Computed values

At the DFT (PBE) level, KNi4In2 in I4/mcm, tetragonal shows a net moment per formula unit of 0.00 μB.
According to r2SCAN meta-GGA, Mg2CoPtCu4 in I4/mmm (remark: not the ground state) has a net moment per formula unit of 1.62 μB.
According to r2SCAN meta-GGA, La5MgIn3 in P63/mcm has a net moment per formula unit of 0.00 μB.
At the r2SCAN meta-GGA level, Cr5NiS8 in P2/m, monoclinic shows a net moment per formula unit of 17.10 μB.
At the DFT (PBEsol) level, ZnMnTe2 in R3m (remark: not the ground state; doubtful: the smearing may have much effect on the result) shows a net moment per formula unit of 5.00 μB.
According to HSE06 hybrid DFT, Fe6GeGa in P-6m2, hexagonal has a net moment per formula unit of 17.64 μB.
According to r2SCAN+rVV10, Nb3B3C in Cmcm, orthorhombic has a net moment per formula unit of 0.00 μB.
According to r2SCAN meta-GGA, HfTaN in P4/nmm, tetragonal has a net moment per formula unit of 0.00 μB.
At the r2SCAN meta-GGA level, Sc2Rh5ZnB2 in P4/mbm shows a net moment per formula unit of 0.00 μB.
According to r2SCAN meta-GGA, NaGdO2 in R-3m, rhombohedral has a net moment per formula unit of 0.00 μB.
At the r2SCAN meta-GGA level, Ba2CuZrN3 in P4/mmm (remark: the magnetic order is undecided) shows a net moment per formula unit of 0.17 μB.
According to optB86b-vdW, InAl15As16S48 in Cm, monoclinic has a net moment per formula unit of 0.00 μB.
According to r2SCANh, PbTa4O11 in R32, rhombohedral has a net moment per formula unit of 0.00 μB.
According to optB86b-vdW, V2TiMoS8 in Pmm2, orthorhombic (remark: another spin order may be lower) has a net moment per formula unit of 1.08 μB.
At the r2SCAN+rVV10 level, magnesium hexafluorozirconate in P42/m, tetragonal shows a net moment per formula unit of 0.00 μB.
According to r2SCAN meta-GGA, K4Ac3PuO8 in R-3m, rhombohedral has a net moment per formula unit of 5.00 μB.
According to DFT (PBE), MoMn in R-3m, rhombohedral (remark: not the ground state) has a net moment per formula unit of 1.62 μB.
At the r2SCAN meta-GGA level, LiBe2BC2 in I4/mmm shows a net moment per formula unit of 0.00 μB.
According to DFT-LDA, Mn2In in Cmcm, orthorhombic (remark: not the ground state) has a net moment per formula unit of 5.55 μB.
At the r2SCAN+rVV10+SOC level, VHf2Se6 in P-31m, trigonal (remark: another spin order may be lower) shows a net moment per formula unit of 1.15 μB.
At the HISS level, MnNi2S6 in C2/m, monoclinic (remark: other calculations of this phase find no net moment) shows a net moment per formula unit of 3.00 μB.
At the r2SCAN+rVV10 level, cesium silver bismuth iodide in P-3m1, trigonal shows a net moment per formula unit of 0.00 μB.
At the DFT (PBEsol) level, calcium cyanamide in R-3m, rhombohedral shows a net moment per formula unit of 0.00 μB.
At the r2SCAN meta-GGA level, Mo13N18 in P-62m, hexagonal shows a net moment per formula unit of 0.00 μB.